{"formula": "AlB2-type YB2", "sg": "P6/mmm", "xc": "LDA", "electronic DOS in a window of about ±0.2 eV centered on the Fermi energy [states/eV per atom]": 0.335, "Fermi velocity averaged over the Fermi surface [10⁵ m/s]": 5.872}
{"formula": "CsYZnTe₃", "sg": "Cmcm, No. 63", "xc": "r²SCAN+rVV10", "calculated smallest valence-to-conduction band separation at the same k-point [eV]": 1.73}
{"formula": "NaCu₂SbS₄", "sg": "I4̄2m, No. 121", "xc": "r2SCAN", "ρ [g/cm³]": 3.84, "ΔE vs. competing phases [meV per atom]": 63, "atomization energy per atom [eV per atom]": 3.39}
{"formula": "beta-PtI₂", "xc": "HSE06", "calculated band gap E_g [eV]": 1.99}
{"formula": "FeRhO3", "sg": "R-3", "xc": "r²SCAN+U", "largest local moment [μ_B]": 3.88, "saturation magnetic polarisation J_s [T]": 0.00, "energy gain of the FM state over the most stable alternative spin configuration [meV per magnetic atom]": -23}
{"formula": "GdWB", "sg": "P6̄2m, No. 189", "xc": "r2SCAN", "total magnetic moment per atom [μ_B/atom]": 0.00}
{"formula": "CaNiGa₂", "sg": "Cmcm, No. 63", "xc": "phonons alone in r²SCAN, at 300 K", "mean free path of conduction electrons at 300 K with the r2SCAN meta-GGA [nm]": 7.5}
{"formula": "NiAs-type ScTe", "sg": "P63/mmc", "case": "-2.4% uniaxial strain along [0001]", "xc": "PBEsol", "electronic DOS in a window of about ±0.2 eV centered on the Fermi energy [states/eV per atom]": 0.737, "Fermi velocity averaged over the Fermi surface [10⁵ m/s]": 3.521, "direction-averaged ω_p [eV]": 3.137, "ab-plane unscreened plasma frequency [eV]": 2.750, "unscreened plasma frequency along c [eV]": 3.795, "mean ρ_0 × λ over crystal directions [10⁻¹⁶ Ω m²]": 18.76}